Simulation summary

r2SCAN gives Sc2SeS2 [Fddd] an energy of formation of -2.1 eV per atom. HSE06 predicts that HfVO4 [I41md] has a calculated band gap of 2.5 eV. HISS gives HfSnSi2CGe3 [Cm] a volume of 20 Å³ per atom. r2SCAN gives Ti$_7$In$_5$ [C2/m] a states at the Fermi level of 0.71 per eV per atom. r²SCAN+rVV10 gives TlAgThSe$_3$ [Cmcm] a vibrational free energy (50 K) of 17 meV/atom, a vibrational free energy (100 K) of 8 meV/atom, a vibrational free energy (200 K) of -24 meV/atom, a vibrational free energy (298 K) of -67 meV/atom, a vibrational free energy (600 K) of -245 meV/atom and a vibrational free energy (1000 K) of -541 meV/atom. HSE06 gives In$_7$Te [Fm$\bar{3}$m] (+1.6% strain along the [111] axis, no transverse cell relaxation) (remark: doubtful) a density of states within about 0.2 eV of the Fermi level of 0.393 states/eV per atom. r2SCAN predicts that Ca$_3$Ga$_9$Ge$_2$ [Immm] has a colour CIELAB (L*) of 84, a colour CIELAB (a*) of 2, a colour CIELAB (b*) of 1 and a colour CIELAB (C*) of 2. r²SCAN+rVV10 predicts that the (021) surface plane of CsAgBr$_2$ [Cmcm] (Br-terminated, with Ag beneath, from the bulk band edges) has a surface electron affinity of 4.2 eV. HSE06 predicts that TlCrBr$_4$ [C2/c] has a calculated band gap of 2.2 eV. PET-OMAD-S (machine-learned potential) gives Lu2Sc2CS3 [Cmmm] a shear modulus (Hill average) of 65.26 GPa, a Young's modulus (Hill average) of 161.8 GPa, a highest zone-centre vibration of the computed cell of 503.5 cm⁻¹, an energy of mixing from Sc4CS3 and Lu4CS3 in the Cmmm structure of 34.71 meV/atom, a Poisson's ratio (Hill average) of 0.240 and a longitudinal speed of sound in a polycrystal of 5.337 km/s. r2SCAN gives Ga$_2$Ti$_2$O$_7$ [I4/m] a calculated band gap of 2.6 eV. GW (G0W0@r²SCAN) gives AlN [P4$_3$32] a calculated band gap of 2.2 eV. As measured, AlN (wurtzite, P63mc) has a band gap of 6.2 eV (298 K). r²SCAN+rVV10 gives P6$_3$/mmc SrAgP(10$\bar{1}$4) with a P4$_2$/mnm TiO$_2$(100) overlayer, fit 3 a work of separation of 0.825 J/m², a shortest distance across of 2.30 Å and an interface dipole of 2.16 eV. r²SCAN + spin-orbit coupling predicts that MnNi9Cu2 [P4/mmm] has an orbital moments (spins along c, Cu) of 0.004 μB and an orbital moments (spins along a, Cu) of 0.003 μB. r²SCAN+rVV10 predicts that TlCu$_2$IBr$_2$ [P2$_1$/m] has a nearest neighbours (Cu–Br) of 2.48 Å, a nearest neighbours (Cu–I) of 2.64 Å and a nearest neighbours (Tl–Br) of 3.23 Å. r2SCAN predicts that SrLaGe$_2$ [Pmc2$_1$] has an energy of formation of -0.8 eV per atom.